Simulation summary

When VFe4AlSi2 (R-3m, No. 166) is calculated with r2SCAN+rVV10, the hole mass (harmonic mean over directions) is 0.552 m_e.
When Al5GaSe6 (Cm, No. 8) is calculated with r2SCAN+D3(BJ), the hole mass (harmonic mean over directions) is 0.458 m_e, the shear modulus (Hill average) is 18.44 GPa, the Young's modulus (Hill average) is 46.08 GPa, the energy of mixing from GaSe and AlSe in the R-3m structure is -5.559 meV/atom and the Poisson's ratio (Hill average) is 0.249.
We ran r2SCAN on Mn2SeSO8 (Amm2, No. 38) and found that its hole mass (harmonic mean over directions) is 1.253 m_e, its largest spin moment on one atom is 4.579 μB and its energy of mixing from MnSO4 and MnSeO4 in the Cmcm structure is 6.082 meV/atom.
When MgGa2Se4 (P-42m, No. 111) is calculated with HSE06 (remark: doubtful), the hole mass (harmonic mean over directions) is 0.769 m_e.
When Sr3PbS4 (P4/mmm) is calculated with PBEsol, the hole mass (harmonic mean over directions) is 0.214 m_e, the shear modulus (Hill average) is 32.59 GPa, the Young's modulus (Hill average) is 81.65 GPa, the elastic constant C11 is 98.33 GPa and the elastic constant C12 is 48.75 GPa.
When Na3SiTe3 (C2/m, No. 12) is calculated with HLE17 (remark: doubtful), the hole mass (harmonic mean over directions) is 1.161 m_e.
When Ba2ZnSeO6 (Fm-3m, No. 225) is calculated with HSE06 (remark: doubtful), the hole mass (harmonic mean over directions) is 1.421 m_e.
When C9H11ClN2O (P-1, No. 2) (at 2 GPa) is calculated with optB88-vdW (remark: doubtful), the hole mass (harmonic mean over directions) is 1.700 m_e.
When C10H6S2 (P-1, No. 2) (at 1.5 GPa) is calculated with LDA (remark: doubtful), the hole mass (harmonic mean over directions) is 2.843 m_e.
When CsLiZnTe2 (P3m1, No. 156) is calculated with r2SCAN, the hole mass (harmonic mean over directions) is 0.495 m_e.
We ran r2SCAN on KCuS (Pnma, No. 62) (remark: doubtful) and found that its hole mass (harmonic mean over directions) is 0.980 m_e.
We ran v2-sregTM on In4GaScSb6 (Pmm2, No. 25) and found that its hole mass (harmonic mean over directions) is 0.207 m_e.
We ran WC on Ba3ZrTi2O9 (Cmmm) (at 6 GPa) and found that its hole mass (harmonic mean over directions) is 1.259 m_e.
When SnBr2 (Pnma, No. 62) (-1.5% uniaxial strain along [001]) is calculated with LDA (remark: doubtful), the hole mass (harmonic mean over directions) is 0.573 m_e.
When LaTaO4 (I4_1/a, No. 88) (at 20 GPa) is calculated with PBEsol, the hole mass (harmonic mean over directions) is 2.036 m_e.
We ran mBEEF on SrPbMg2O2S2 (P3m1, No. 156) (remark: doubtful) and found that its hole mass (harmonic mean over directions) is 4.441 m_e.